AlSiSe3 (P-31m, No. 162) by r²SCAN+D4 -> heat of formation -0.72 eV per atom
Sc4In3N7 (R3m), -4.5% uniaxial strain along [0001] by DD-r²SCANH -> calculated energy gap 2.00 eV
HfSe3 (P21/m, No. 11), two-dimensional crystal, N = 2 layers by rVV10 -> energy of cleavage 0.41 J/m2
Sn2Na3ClF6 (R-3c, No. 167), point defect V_Na, on the 12c site with fractional coordinates (0, 0, 0.18) by r²SCAN with HSE06 band edges -> (−1/0) defect level above the top of the valence band 1.66 eV, (−1/0) defect level below the bottom of the conduction band 2.57 eV
amorphous Te-Se-Si-Ge (35 at.% Se, 10 at.% Si and 6 at.% Ge, balance Te) by r²SCAN+rVV10 (remark: a learned potential made the glass; the alloy has partly unmixed) -> harmonic vibrational heat capacity per unit mass at 100 K 0.187 J g⁻¹ K⁻¹, harmonic vibrational heat capacity per unit mass at 150 K 0.214 J g⁻¹ K⁻¹, harmonic vibrational heat capacity per unit mass at 200 K 0.229 J g⁻¹ K⁻¹, harmonic vibrational heat capacity per unit mass at 250 K 0.237 J g⁻¹ K⁻¹, harmonic vibrational heat capacity per unit mass at 300 K 0.242 J g⁻¹ K⁻¹, harmonic vibrational heat capacity per unit mass at 400 K 0.248 J g⁻¹ K⁻¹
AuY8Sb3Te4 (R-3m, No. 166), 121Sb Mössbauer spectroscopy by r²SCAN+rVV10 -> antimony isomer shift referenced to InSb 1.62 mm/s, nuclear quadrupole coupling constant of antimony -0.74 mm/s, main component V_zz of the EFG tensor at Sb 1.68 ×10²¹ V/m², asymmetry parameter η of the Sb EFG tensor 0.03
PuNpK2Te4 (P2/m, No. 10) by r²SCAN+rVV10 -> average electron effective mass 6.50 m_0
ordered Sr0.25Ca0.75Te (Cmmm, No. 65), point defect Nd_Ca, 2b lattice site, (x, y, z) = (0.5, 0, 0), growth limit where this defect forms most easily by r²SCAN+rVV10 with HSE06 band edges -> defect formation energy at mid-gap -0.48 eV
ordered HfZrCo2Zn0.5Cd0.5 (C2, No. 5) by r2SCAN -> atomic volume 16.0 Å³/atom
Al3Sc2La (P4/mmm, No. 123) by LDA -> calculated energy gap 0.00 eV
Sc4RuInGa2 (R-3m), 99Ru Mössbauer spectrum by r2SCAN -> Ru Mössbauer shift δ (w.r.t. Ru metal) -0.02 mm/s, nuclear quadrupole coupling constant of ruthenium 0.45 mm/s, main component V_zz of the EFG tensor at Ru 5.85 ×10²¹ V/m², asymmetry parameter η of the Ru EFG tensor 0.00
A15 IrV3, +1.2% biaxial strain parallel to (111) by PET-OMAD-S (machine-learned potential) (remark: without LO-TO splitting) -> ω_max(Γ) 308 cm⁻¹
ordered ScClI0.5Br1.5 (P1, No. 1) by LDA -> atomic volume 28.6 Å³/atom
Ga3RuY (Pm-3m, No. 221) by r2SCAN -> DOS(E_F) 0.33 per eV per atom
Be2RbP3O10 (C2/c, No. 15), electron transport by HSE06+SOC -> thermopower at 900 K for a doping level of 1e+18 cm⁻³ -557 uV/K, thermopower at 900 K for a doping level of 1e+19 cm⁻³ -360 uV/K, thermopower at 900 K for a doping level of 1e+20 cm⁻³ -174 uV/K
TiZrHfTeS5 (P1, No. 1) by HSE06+D3(BJ) -> calculated energy gap 0.76 eV